When Ba2ClCu2O8Pb2Ta (P4/mmm) is calculated with HSE06, the largest magnitude of the magnetisation integrated over one Cu-centred atomic sphere is 0.70 μ_B. When MnSO3·3H2O (P212121) is calculated with HSE06, the largest magnitude of the magnetisation integrated over one Mn-centred atomic sphere is 4.28 μ_B. When Na4O5Os (I4) is calculated with HSE06, the largest magnitude of the magnetisation integrated over one Os-centred atomic sphere is 0.83 μ_B and the largest magnitude of the magnetisation integrated over one O-centred atomic sphere is 0.13 μ_B. We ran HSE06 on O9PdV3 (C2/c) and found that its largest magnitude of the magnetisation integrated over one Pd-centred atomic sphere is 0.59 μ_B. We ran HSE06 on Cl6CuTl2V (P-3m1) and found that its largest magnitude of the magnetisation integrated over one V-centred atomic sphere is 1.77 μ_B. We ran HSE06 on Br6ClSTi3 (P3m1) and found that its largest magnitude of the magnetisation integrated over one Ti-centred atomic sphere is 0.81 μ_B. When LiTl2MnBr5 (Cmc21) is calculated with HSE06, the largest magnitude of the magnetisation integrated over one Mn-centred atomic sphere is 4.55 μ_B. We ran HSE06 on DyFeGe2O7 (C2/m) (remark: 4f moments left out) and found that its largest magnitude of the magnetisation integrated over one Fe-centred atomic sphere is 4.05 μ_B. We ran HSE06 on BaCoNbO5 (C2/c) and found that its largest magnitude of the magnetisation integrated over one Co-centred atomic sphere is 2.93 μ_B and its largest magnitude of the magnetisation integrated over one O-centred atomic sphere is 0.18 μ_B. When AsCl6MnRb (P312) is calculated with HSE06, the largest magnitude of the magnetisation integrated over one Mn-centred atomic sphere is 4.50 μ_B. We ran HSE06 on CuGe5O14Pb3 (C2/c) and found that its largest magnitude of the magnetisation integrated over one Cu-centred atomic sphere is 0.75 μ_B. When CrLuO6Sr2 (C2/m) is calculated with HSE06, the largest magnitude of the magnetisation integrated over one Cr-centred atomic sphere is 0.90 μ_B. We ran HSE06 on Cl8K2MnTl (P-1) and found that its largest magnitude of the magnetisation integrated over one Mn-centred atomic sphere is 3.73 μ_B. When AsMnO6V (P-31c) is calculated with HSE06, the largest magnitude of the magnetisation integrated over one Mn-centred atomic sphere is 4.29 μ_B and the largest magnitude of the magnetisation integrated over one V-centred atomic sphere is 0.12 μ_B. When CaCoNa2O4 (I-4) is calculated with HSE06, the largest magnitude of the magnetisation integrated over one Co-centred atomic sphere is 2.21 μ_B and the largest magnitude of the magnetisation integrated over one O-centred atomic sphere is 0.12 μ_B. When Li5PtO4 (P-1) is calculated with HSE06, the largest magnitude of the magnetisation integrated over one Pt-centred atomic sphere is 0.47 μ_B. We ran HSE06 on BrSTa (F-43m) and found that its largest magnitude of the magnetisation integrated over one Ta-centred atomic sphere is 0.33 μ_B. We ran HSE06 on WCl3 (P1) (remark: In HSE06's run a moment on W fell from 1.29 to 0.24 μB. In many like cases that we examined, a state that kept its moment lay lower in HSE06, so this gap may be a higher state's, and far off) and found that its largest magnitude of the magnetisation integrated over one W-centred atomic sphere is 0.81 μ_B. When AuF6Pt (C2/c) is calculated with HSE06, the largest magnitude of the magnetisation integrated over one Au-centred atomic sphere is 0.62 μ_B. We ran HSE06 on NaMnInF6 (P42nm) and found that its largest magnitude of the magnetisation integrated over one Mn-centred atomic sphere is 4.28 μ_B. When B2FeO6Sr2 (C2/m) is calculated with HSE06, the largest magnitude of the magnetisation integrated over one Fe-centred atomic sphere is 3.49 μ_B. We ran HSE06 on AlMoO6V (P42nm) and found that its largest magnitude of the magnetisation integrated over one V-centred atomic sphere is 0.81 μ_B and its largest magnitude of the magnetisation integrated over one Mo-centred atomic sphere is 0.53 μ_B. We ran HSE06 on CeCl6V (C2/m) and found that its largest magnitude of the magnetisation integrated over one V-centred atomic sphere is 1.75 μ_B and its largest magnitude of the magnetisation integrated over one Ce-centred atomic sphere is 0.98 μ_B. When PaTe3 (P21/m) is calculated with HSE06, the largest magnitude of the magnetisation integrated over one Pa-centred atomic sphere is 0.71 μ_B. We ran HSE06 on O10Pu3U2 (C2/m) and found that its largest magnitude of the magnetisation integrated over one Pu-centred atomic sphere is 3.72 μ_B and its largest magnitude of the magnetisation integrated over one U-centred atomic sphere is 1.65 μ_B. When Cl6Li3V (C2) is calculated with HSE06, the largest magnitude of the magnetisation integrated over one V-centred atomic sphere is 1.76 μ_B. We ran HSE06 on NiO4Ta (I41md) and found that its largest magnitude of the magnetisation integrated over one Ni-centred atomic sphere is 1.08 μ_B. When HgCr2(P2O7)2 (P-1) is calculated with HSE06, the largest magnitude of the magnetisation integrated over one Cr-centred atomic sphere is 2.43 μ_B. We ran HSE06 on SrGdCoO4 (I4mm) and found that its largest magnitude of the magnetisation integrated over one Gd-centred atomic sphere is 6.88 μ_B. When Ag2F8Mn (P-3m1) is calculated with HSE06, the largest magnitude of the magnetisation integrated over one Mn-centred atomic sphere is 2.52 μ_B and the largest magnitude of the magnetisation integrated over one Ag-centred atomic sphere is 0.57 μ_B. When CeAuAsO (P4/nmm) is calculated with HSE06, the largest magnitude of the magnetisation integrated over one Ce-centred atomic sphere is 0.79 μ_B and the largest magnitude of the magnetisation integrated over one As-centred atomic sphere is 0.13 μ_B. When BaO16Ti8 (I-4) is calculated with HSE06, the largest magnitude of the magnetisation integrated over one Ti-centred atomic sphere is 0.58 μ_B.